Computed values

the W-Au compound WAu in Pm-3m was studied in LAK, where its volume of the unit cell (2 atoms) equals 33.98 Å³.

Within SevenNet-l3i5 (machine-learned potential), the Cr-Pt-Cu compound CrPt2Cu in P4/mmm is found to have a volume of the unit cell (4 atoms) of 54.55 Å³ and a volume per atom of 13.64 Å³.

Within PBE, CaCu5-type LaNi5 in P6/mmm is found to have a volume of the unit cell (Z = 1) of 86.34 Å³ and a volume per atom of 14.39 Å³.

the strontium zinc oxide SrZnO2 in R-3m was studied in r2SCAN, where its volume of the unit cell (hexagonal axes) equals 226.7 Å³, its number of formula units Z equals 3 and its volume per atom equals 18.89 Å³.

C16 Zr2Ni in I4/mcm was studied in r2SCAN, where its volume of the unit cell equals 219.5 Å³, its number of formula units Z equals 4 and its volume per atom equals 18.29 Å³.

Within PBEsol, the V-Ru-Ga compound VRuGa in I4mm is found to have a volume of the unit cell (6 atoms) of 79.87 Å³ and a volume per atom of 13.31 Å³.

the gadolinium copper oxide GdCu2O4 in C2/c was studied in r2SCAN+U, where its volume of the unit cell equals 312.2 Å³ and its number of formula units Z equals 4.

Within SevenNet-l3i5 (machine-learned potential), the scandium indium nitride Sc2InN3 in I4/mmm is found to have a volume of the unit cell of 144.4 Å³, a number of atoms in the cell of 12 and a volume per atom of 12.03 Å³.

the lead oxide PbO in P213 was studied in CHGNet 0.3.0 (machine-learned potential), where its volume of the unit cell (Z = 4) equals 164.5 Å³.

Fe3Au8 in C2/m was studied in HSE06, where its volume of the unit cell equals 367.9 Å³ and its number of formula units Z equals 2.

B2 TiPd was studied in PBEsol, where its volume of the unit cell (2 atoms) equals 30.69 Å³ and its volume per atom equals 15.34 Å³.

Within LDA, In3Ga3Al2N8 in Pm is found to have a volume of the unit cell of 196.7 Å³, a number of formula units Z of 1 and a volume per atom of 12.29 Å³.

the magnesium titanium nitride MgTi2N in P63/mmc was studied in r2SCAN, where its volume of the unit cell equals 117.0 Å³ and its number of formula units Z equals 2.

Ga5AlNP5 in Cm was studied in r2SCAN, where its volume of the unit cell (24 atoms) equals 448.3 Å³.

Within MACE-MPA-0 (machine-learned potential), the titanium aluminum oxide TiAl3O6 in R3 is found to have a volume of the unit cell (hexagonal axes) of 275.1 Å³ and a number of formula units Z of 3.

the Zr-Sc-Zn compound ZrScZn4 in P63mc was studied in r2SCAN, where its volume of the unit cell (12 atoms) equals 197.6 Å³.